- stibnite-type BiSbSe3, Tb atom occupying a Bi lattice site, Δμ at the growth limit of lowest defect ΔHf: r²SCAN+rVV10 with HSE06 band edges formation energy (EF = Eg/2) 0.24 eV
- monoclinic Sr3Mg2Au4 (C2/m, no. 12): r²SCAN shear modulus 17.1 GPa, Young's modulus 45.8 GPa, Poisson's ratio (μ) 0.34, ρ_calc 7.70 g cm⁻³, bulk modulus B 46.0 GPa, universal anisotropy index (5G_V/GR + KV/KR − 6) 1.6
- CaCo2Si2 (I4/mmm), (101) surface, ending in half a plane of Ca over Co: r²SCAN surface relaxation Δz of the outer Ca atoms (relative to the slab center, outward positive) -0.07 Å
- tetragonal Cu2InAlS4 (I-4, no. 82), T = 300 K: r²SCAN percentage ratio of third-order to harmonic forces under classical thermal sampling 21, Γ_4ph as a percentage of Γ_total for heat-carrying phonons 16, percentage of κ_lat carried by phonon coherences 2
- monoclinic RbC4O3N2H4Cl (P21/c, no. 14): r²SCAN atomic volume 13 Å³/atom
- rhombohedral Sc2HfFe9 (R-3m, no. 166): r²SCAN+SOC local orbital moment on Sc for spin quantisation along the c axis -0.002 μ_B, Sc orbital magnetic moment (spin quantization axis along a) -0.004 μ_B
- tetragonal Zr5Ge4 (P41212, no. 92): r²SCAN root mean square atomic displacement (Zr, ∥ c, 298 K) 0.067 Å, rms displacement of Zr perpendicular to c at 298 K 0.067 Å, root mean square atomic displacement (Ge, ∥ c, 298 K) 0.072 Å, rms displacement of Ge perpendicular to c at 298 K 0.071 Å
- rhombohedral KNbO3 (R3m, no. 160), Ca atom occupying a Nb lattice site, on 1 of 7 sublattice sites: r²SCAN cell length a 5.785 Å, unit cell dimension c 7.146 Å, average bond length at the dopant site (6 nearest neighbors) 2.267 Å, volume change per atom 6.125 %
- tetragonal CaCoAgGe (P4/nmm, no. 129): r²SCAN bare Drude plasma energy 4.20 eV, unscreened plasma energy (minimum over polarisation directions) 3.44 eV, energy of the lowest plasmon mode 12.68 eV, −Re(ε)/Im(ε) at a wavelength of 633 nm 0.43, solar absorptance of an opaque sample 44 %, visible light transmission (VLT) through a 10 nm film 42 %
- tetragonal NbIrCo2 (P4/mmm, no. 123): N12 elastic constant C13 190.4 GPa, elastic constant C33 406.6 GPa, elastic constant C44 175.7 GPa, polarization-averaged intraband plasma energy 4.721 eV, in-plane Drude plasma frequency 4.586 eV, Drude plasma energy ħω_p along the c axis 4.979 eV
- cubic Zn3MnSe4 (P-43m, no. 215), T = 300 K: r²SCAN frequency ω at which the normalized cumulative κL of 100 nm grains reaches 50% 42 1/cm, frequency ω at which the normalized cumulative κL of 100 nm grains reaches 90% 103 1/cm
- rhombohedral LaAuNiZn (R3m, no. 160): PET-OMat-S (machine-learned potential) lowest ω_opt(Γ) (< 0 if imaginary) 88.13 1/cm
- BaIr2Si2 (I4/mmm), no spin: r²SCAN computed band gap 0.0 eV
- trigonal BiScTeO6 (P-31c, no. 163), (0001) slab, against: Si: r²SCAN+rVV10 surface ionization potential (semilocal DFT) 5.54 eV, surface electron affinity χ from a semilocal functional 2.91 eV
- CsHf2(PO4)3 (R-3c), at 600 K: r²SCAN 50% quantile of the κL-weighted phonon frequency distribution 59 1/cm, 90% quantile of the κL-weighted phonon frequency distribution 186 1/cm
- tetragonal V4Zn5 (I4/mmm, no. 139): r²SCAN dω/dP of the highest-frequency phonon 5.5 cm-1/GPa, Gruneisen parameter of the highest phonon mode 2.08, lowest mode gamma of vibrations at 50 cm-1 or higher 0.69, bulk modulus 115 GPa
- cubic Sr2FeH6 (Fm-3m, no. 225): r²SCAN bulk modulus B0 55 GPa
- monoclinic Cs2RbCeF6 (P21/c, no. 14): r²SCAN+U shifted to the HSE06 gap threshold energy for direct absorption of 1 per micrometer 5.22 eV, computed absorption onset energy minus bandgap 1.40 eV, threshold energy for direct absorption of 10 per micrometer 9.29 eV, direct optical absorption coefficient α at λ = 589 nm 0.00 per μm, limiting efficiency of a 0.5-micrometre-thick solar cell based on the direct absorption spectrum 0.0 %
- monoclinic Y2Mo2Ge2C (C2/m, no. 12), (100) slab, film 9.2 angstroms in thickness: LDA density of states N(E) averaged over approximately EF ± 0.2 eV 0.603 states/eV per atom
- triclinic V6O5F19 (P1, no. 1): r²SCAN+U+rVV10 mean atoms-in-molecules (AIM) basin volume for V 6.4 Å3, mean atoms-in-molecules (AIM) basin volume for O 13.7 Å3, mean atoms-in-molecules (AIM) basin volume for F 13.2 Å3
- tetragonal Fr3ZnH5 (I4/mcm, no. 140): r²SCAN E_hull 0.0 meV per atom, ρ_calc 5.57 g cm⁻³, formation energy E_f calculated with spin–orbit coupling (SOC) -0.276 eV/atom
- CaSn4Te5 (I4/mmm): r²SCAN+rVV10 bulk modulus divided by modulus of rigidity 1.60, speed of longitudinal sound waves 3.72 km/s, speed of sound (transverse waves) 2.17 km/s, Debye sound velocity vD 2.41 km/s, Debye characteristic temperature 226 K, minimal lattice thermal conductivity (k_min) 0.45 W/(m·K)
- cubic K2AcReO6 (Fm-3m, no. 225): r²SCAN E_hull 61 meV per atom, E_coh 5.35 eV/atom, ρ_calc 5.98 g cm⁻³, formation energy E_f calculated with spin–orbit coupling (SOC) -2.360 eV/atom
- orthorhombic N (Immm, no. 71), at 4.5 GPa: r²SCAN+D3(BJ) cell length a 3.119 Å, b-axis length 4.176 Å, ρ_calc 1.675 g cm⁻³, mean NN distance 1.106 Å, shortest N–X distance (X in the first shell) 1.106 Å, d_max from N to its first coordination shell 1.106 Å; vs lab value: N2 (face-centred cubic, Pa-3) at ambient pressure: density 1.026 g/cm³ (single crystal)